{"formula": "(10-13) Hf2Zr3N4 surface", "sg": "P-3m1", "xc": "RPBE", "adsorption energy of H by RPBE [eV]": -1.27}